We ran r2SCAN on CeRu2SiC (No. 63) and found that its volume of the conventional unit cell is 310.0 Å³ and its number of formula units Z is 4.